DFT results

compound & symmetry & theory & mean density of states in a window of roughly ±0.4 eV centred on E$_{F}$ [states/eV per atom] & DOS spin polarization near E$_{F}$ [%] & maximum spin magnetic moment on a single atom [μB] \\
\hline
orthorhombic MnAlO$_{2}$Cl$_{2}$ & Pmm2, orthorhombic & DFT (LDA) & 0.242 & 99.76 & 3.905 \\